Calculated properties

crystal & symmetry & theory & result \\
\hline
B2 CdTm & - & B3LYP & cell volume V (2 atoms) 51.58 Å³ \\
yttrium tantalum selenide (Y$_{3}$TaSe$_{7}$) & Cmcm, orthorhombic & DFT (r2SCAN) & cell volume V (44 atoms) 1171 Å³ \\
SrTh$_{3}$Al$_{8}$ intermetallic & Pmmn, orthorhombic & DFT (r2SCAN) & cell volume V (Z = 4) 1162 Å³ \\
barium uranium oxide (Ba$_{3}$UO$_{6}$) & P2$_{1}$/c, monoclinic & DFT (r2SCAN) & cell volume V (Z = 2) 370.6 Å³ \\
BiAg$_{3}$Rb$_{2}$CsSb & R3m, rhombohedral & hybrid DFT (HSE06) & cell volume V (hexagonal axes) 877.6 Å³; number of formula units Z 3 \\
Pr$_{4}$NS$_{3}$Cl$_{3}$ & P6$_{3}$mc, hexagonal & DFT (r2SCAN) & cell volume V (Z = 2) 531.7 Å³ \\
thorium tin nitride (Th$_{2}$SnN$_{2}$) & I4/mmm, tetragonal & DFT (r2SCAN) & cell volume V (10 atoms) 235.3 Å³; volume per atom 23.53 Å³ \\
Cr3Si-type trimolybdenum silicide & - & DFT (PBEsol) & cell volume V (8 atoms) 114.9 Å³ \\
zinc blende cadmium(II) selenide & - & DFT (r2SCAN) & cell volume V (8 atoms) 231.3 Å³ \\
ScH$_{2}$F & P4/mmm, tetragonal & DFT (PBEsol) & cell volume V 59.88 Å³; number of atoms in the cell 4 \\
Ga$_{2}$Sb$_{4}$O$_{9}$ & P2$_{1}$, monoclinic & r2SCAN+rVV10 & cell volume V (30 atoms) 407.1 Å³ \\
cadmium zinc telluride (CdZnTe$_{2}$) & P-4m2, tetragonal & DFT (PBEsol) & cell volume V 123.7 Å³; number of atoms in the cell 4 \\